[r²SCAN+rVV10] orthorhombic Sc3O4 (space group Cmmm): cell volume V = 168.1 Å³, number of formula units Z = 2
[PBEsol] tetragonal K2AsOF5 (space group I4mm): unit cell volume = 280.6 Å³, number of atoms in the cell = 18
[vdW-DF-cx] monoclinic WMoP2As2 (space group Cm): unit cell volume = 192.5 Å³, number of atoms in the cell = 12, volume per atom = 16.04 Å³
[r²SCAN] Zr2N2S (space group P-3m1): unit cell volume (Z = 1) = 73.03 Å³
[MACE-MPA-0 (machine-learned potential)] orthorhombic MgZnO2 (space group Pmmm): volume of the unit cell (12 atoms) = 119.2 Å³, volume per atom = 9.935 Å³
[OFR2] Fe3Si (space group Fm-3m): unit-cell volume = 170.2 Å³, number of atoms in the cell = 16
[r²SCAN] LiAuGa2Se4 (space group I-4): volume of the conventional unit cell (16 atoms) = 381.8 Å³, volume per atom = 23.86 Å³
[revPBE+D3] orthorhombic KH3Se2O6 (space group Pbcn): unit-cell volume = 647.5 Å³, number of formula units Z = 4
[r²SCAN] orthorhombic TiSi2N4 (space group Pnma): unit cell volume (Z = 4) = 304.6 Å³
[r²SCAN] Ag4SiSe4 (space group I-4): unit cell volume (18 atoms) = 404.1 Å³, volume per atom = 22.45 Å³
[r²SCAN] orthorhombic LaCo2AsN (space group Cmcm): unit-cell volume (Z = 4) = 292.4 Å³
[SevenNet-l3i5 (machine-learned potential)] tetragonal Ti3Ag4 (space group I4/mmm): volume of the unit cell (14 atoms) = 244.3 Å³, volume per atom = 17.45 Å³
[r²SCAN] Y2AuZn (space group Pmma): unit cell volume (8 atoms) = 182.6 Å³, volume per atom = 22.83 Å³
[LDA] MnV2O6 (space group C2/m): volume of the conventional unit cell (Z = 2) = 213.4 Å³, volume per atom = 11.86 Å³
[r²SCAN] tetragonal CuZn2BS4 (space group I-4): conventional cell volume (Z = 2) = 266.9 Å³
[SevenNet-0 (machine-learned potential)] trigonal ZrWN (space group P3m1): cell volume (Z = 1) = 42.20 Å³, volume per atom = 14.07 Å³
[LDA] Au: cell volume = 66.59 Å³, number of atoms in the cell = 4
[PET-OMAD-S+D3(BJ) (machine-learned potential)] orthorhombic SbSeI (space group Pnma): unit cell volume (12 atoms) = 337.3 Å³
[r²SCAN] cubic La4Rh3 (space group I-43d): cell volume = 726.3 Å³, number of formula units Z = 4
[PET-MAD-S 1.6 (machine-learned potential)] monoclinic Al4P3As (space group Cm): unit-cell volume = 337.4 Å³, number of formula units Z = 2
[PET-OMAD-S (machine-learned potential)] monoclinic Ta2NbN3 (space group Cm): cell volume V = 127.8 Å³, number of atoms in the cell = 12
[r²SCAN+rVV10] rhombohedral CsPb2ClF4 (space group R-3m): cell volume V (hexagonal axes, 24 atoms) = 544.8 Å³
[PET-OMat-S (machine-learned potential)] tetragonal LiSbTe2 (space group P4/mmm): cell volume = 114.2 Å³, number of atoms in the cell = 4
[r²SCAN] tetragonal Ca2TiIr3Ge4 (space group P-4m2): volume of the unit cell = 183.6 Å³, number of formula units Z = 1, volume per atom = 18.36 Å³